- monoclinic dipotassium terephthalate [P21/c, No. 14]: r²SCAN+rVV10 calculated least direct gap 3.65 eV
- trigonal ordered Zn0.5Hg0.5Se0.75Te0.25 [P3m1, No. 156]: SevenNet-l3i5 (machine-learned potential) volume 28.7 Å³/atom
- alpha-Ti3C2Si: TASK density of states within about 0.4 eV of the Fermi level 0.290 states/eV per atom
- tetragonal CuAl21S32 [P-4m2, No. 115]: r²SCAN+rVV10 magnetic moment 0.00 μB/atom
- hexagonal HfVInC [P63mc, No. 186]: r²SCAN interband ε2 (3 eV) 12, interband ε2 (5 eV) 13
- NiAs-type barium monoxide, S_{O}: r²SCAN with HSE06 band edges transition level below conduction band (+2/0) 3.06 eV
- YMg5Ag6 [P2/m]: r²SCAN elastic constant (C46) 0.3 GPa
- orthorhombic Mg2AsN3 [Cmc21, No. 36]: PET-OMat-S (machine-learned potential) formation energy -0.53 eV/atom
- HfTi3 [P6/mmm]: a learned potential, harmonic, on a structure that the potential relaxed and DFT didn't lowest optical phonon at Γ (negative if imaginary) by a learned potential 68 cm⁻¹, highest phonon at Γ without the LO shift by a learned potential 237 cm⁻¹, lowest phonon among the waves that double the cell (negative if imaginary) by a learned potential 50 cm⁻¹, most imaginary phonon (negative, or 0 if there is none) by a learned potential 0 cm⁻¹, top of the phonon spectrum by a learned potential 278 cm⁻¹, mean phonon frequency by a learned potential 174 cm⁻¹
- tetragonal La2Pt3Al4Ge [P-4m2, No. 115]: r²SCAN width of hyperbolic range 0.00 eV, mean interband ε2 from 800 to 2500 nm 40
- BaZr(AsO4)2 [C2/m]: r²SCAN electron density of states mass 2.5 m_e, effective density of conduction states at 300 K 1e+20 per cm³, distance to the next conduction band 0.77 eV, hole mass 4.0 m_e, hole density of states mass 6.5 m_e, effective density of valence states at 300 K 4.1e+20 per cm³
- amorphous Si0.52Al0.19Sc0.19Ti0.1O1.81: r²SCAN (remark: a learned potential made the glass) formation energy -3.096 eV/atom
- monoclinic SiSeS [C2/m, No. 12]: r²SCAN+rVV10 (remark: without LO-TO splitting) highest zone-center phonon 574 cm-1
- rutile SnO2 [P42/mnm]: MS2 calculated smallest direct gap 1.391 eV [lab value: band gap = 3.7 eV (rutile)]
- orthorhombic Hf5ZrZn6 [Immm, No. 71]: r²SCAN colour CIELAB (L*) 80, colour CIELAB (a*) -2, colour CIELAB (b*) 1, colour CIELAB (C*) 2
- Sr4Ni3PdIn4 [Pm], -2% biaxial strain in the (010) plane: r²SCAN density of states within about 0.4 eV of the Fermi level 0.624 states/eV per atom, mean in-plane stress, positive in tension -1.551 GPa
- rhombohedral Mg3ScN3 [R-3, No. 148]: r²SCAN volume 12.2 Å³/atom
- Pm-3m PrHg(100) on Pm-3m CsPbBr3(100), fit 2: r²SCAN+rVV10 shortest distance across 2.94 Å, interface dipole -0.266 eV
- Pb2InNpBr8 [P2/m]: r²SCAN+U other spins edge below the valence band top 0.07 eV, other spins edge above the conduction band bottom 0.06 eV
- tetragonal Y4GeBi2 [I-42d, No. 122]: r²SCAN+rVV10 bulk modulus 66 GPa
- Cr4Co2CAs [P-3m1], on the lattice of Cr4Zn2CAs: r²SCAN density of states within about 0.2 eV of the Fermi level 0.961 states/eV per atom, spin polarisation near the Fermi level 31.79 %, largest spin moment on one atom 3.042 μB
- MgAgAs-type ScAuSn: r²SCAN + spin-orbit coupling valence split off energy 0.61 eV, valence spin splitting 0.00 meV, conduction spin splitting 9 meV, conduction spin splitting coefficient α 0.30 eV Å
- Bi2ZnB2O7 [Pba2]: r²SCAN (remark: without LO-TO splitting) highest zone-center phonon 1379 cm-1
- orthorhombic Ca2Pd5Si3 [Ibam, No. 72]: r²SCAN field gradient Vzz (Ca) 0.63 ×10²¹ V/m², field gradient's asymmetry (Ca) 0.63, quadrupole coupling size (Ca) 0.618 MHz, highest NQR line (Ca) 0.127 MHz
- tetragonal Si3Ge2Sn [I-4m2, No. 119]: GGA-PBEsol formation energy 0.07 eV/atom
- Sr6BiSb2P [P21/c]: r²SCAN+rVV10 shifted to the HSE06 gap calculated onset above band gap 0.20 eV, onset of direct absorption at 10 per μm 1.91 eV, direct absorption at 589 nm 16 per μm, efficiency of an ideal solar cell 0.5 μm thick by direct absorption 27.5 %
- tetragonal ScHfCo2 [P4/mmm, No. 123]: r²SCAN elastic constant (C11) 249 GPa, elastic constant (C12) 72.0 GPa, elastic constant (C13) 68.5 GPa, elastic constant (C33) 238 GPa, elastic constant (C44) 74.3 GPa, elastic constant (C66) 76.3 GPa
- rhombohedral Te2As2S [R-3m, No. 166], two-dimensional crystal, 1 layer: LDA cleavage energy 0.24 J/m2
- trigonal CsCaScBr6 [P312, No. 149]: r²SCAN+rVV10 nearest neighbours (Sc–Br) 2.66 Å, nearest neighbours (Ca–Br) 2.87 Å, nearest neighbours (Cs–Br) 3.56 Å
- Ti3GeC2 MAX phase: vdW-DF-cx magnetic moment 0.00 μB/atom
- tetragonal ordered Mg0.5Hg0.5Se [I-42d, No. 122]: r²SCAN+rVV10 density 5.79 g/cm³, energy above competing phases 36 meV/atom, cohesive energy 2.82 eV/atom
- hexagonal La2O3 [P-3m1]: r²SCAN lowest optical phonon at the zone centre (negative if imaginary) 102.2 cm⁻¹, mean lattice thermal conductivity at 300 K 4.082 W/(m K), lattice thermal conductivity across the c axis at 300 K 4.156 W/(m K), lattice thermal conductivity along the c axis at 300 K 3.936 W/(m K), mean lattice thermal conductivity at 300 K with a single isotope of each element 4.083 W/(m K)